According to r²SCAN+rVV10, IrLa₅S₄ (#87) has a maximum ρλ over the transport axes of 28.8 ×10⁻¹⁶ Ω m².
Experiment gives Co2Si (Pnma) a density of 7.46 g/cm³ (X-ray). At the r2SCAN level, alpha-Co₂Si shows a ρ_calc of 7.74 g cm⁻³, an energy above the lowest-energy combination of other phases of 4 meV atom⁻¹, a cohesive energy E_c of 5.02 eV/atom and a density of states at the Fermi level of 0.47 per eV per atom.
According to r2SCAN, GaVO₃ (#194) has a unit cell dimension a of 3.203 Å, a cell parameter along the c axis of 11.64 Å, a ρ_calc of 5.412 g cm⁻³, a mean nearest-neighbour (NN) spacing of 1.944 Å and a minimum interatomic distance of 1.850 Å.
According to PBEsol, NbS (#187) (+2.25% biaxial strain in the (0001) plane, other dimensions held) has an electronic density of states near the Fermi level (within about 0.2 eV) of 0.643 states/eV per atom, a Fermi-surface average of v_F of 5.455 10⁵ m/s, an E(ε) − E(0) of 19.10 meV atom⁻¹ and an average in-plane stress (tensile positive) of 8.526 GPa.
At the r2SCAN level, AlFeGd₃S₇ (#173) (at 300 K) shows a phonon frequency below which 50% of the heat is carried of 31 cm⁻¹ and a phonon frequency below which 90% of the heat is carried of 130 cm⁻¹.
According to r2SCAN, LaSr₂Si₄ (#71) has a ⟨ε_2^inter⟩ (800–2500 nm) of 24.
At the r2SCAN level, an isolated Sc solute atom in NiSi (#59) (remark: it replaces Si) shows a ΔH_sol at saturation of 2.43 eV and a solute relaxation volume of 8.6 Å³ per solute atom.
According to r²SCAN+D4, from the optical spectrum, Hg₉Lu₂Ge₄F₂₄ (#2) (wavelength: 633, thickness: 10) has a plasma frequency of the conduction electrons of 4.34 eV.